First-principles data

r2SCAN+rVV10 gives Ca₂Zn₃Bi₄ (No. 64) a DOS(E_F) of 0.33 per eV per atom.

DFT-r2SCAN gives Ba₂Mg₃Ge₄ (No. 12) a DOS(E_F) of 0.29 per eV per atom.

r2SCAN+rVV10 gives GeNb4Te4 (Pbam) a DOS(E_F) of 0.15 per eV per atom.

r2SCAN+rVV10 gives LaSn2Bi (P4/mmm) a DOS(E_F) of 0.58 per eV per atom.

DFT-r2SCAN gives ZnAl₅ (No. 123) a DOS(E_F) of 0.32 per eV per atom.

DFT-r2SCAN predicts that V₂MoAu (No. 129) has a DOS(E_F) of 0.68 per eV per atom.

DFT-r2SCAN predicts that Sc₄NiPd₂Ag (No. 166) has a DOS(E_F) of 0.66 per eV per atom.

DFT-r2SCAN predicts that Ba₂LaMg (No. 99) has a DOS(E_F) of 0.92 per eV per atom.